First-principles data

Compound; Symmetry; Method; Result
HfSr2GeO6; I4/m; r2SCAN; "unit cell volume 245.8 Å³; number of formula units Z 2; volume per atom 12.29 Å³"
TlLa3; Pm-3m; PBE; "unit cell volume (4 atoms) 131.3 Å³; volume per atom 32.82 Å³"
rubidium bromide (RbBr); R3m; r²SCAN+D3(BJ)-ATM; "unit cell volume (hexagonal axes) 487.3 Å³; number of atoms in the cell 12"
AlInO3; R3c; PBEsol; "unit cell volume (hexagonal axes) 306.4 Å³; number of atoms in the cell 30; volume per atom 10.21 Å³"
GaGd4SbS9; Aea2; optB88-vdW; unit cell volume (120 atoms) 2702 Å³
Sr2In2Sn3; C2/m; r2SCAN; "unit cell volume 425.0 Å³; number of atoms in the cell 14"
Hf4Nb4InGa; Cmmm; r2SCAN; "unit cell volume 391.6 Å³; number of formula units Z 2"
UPdSr2O6; C2/m; r2SCAN; unit cell volume (20 atoms) 304.0 Å³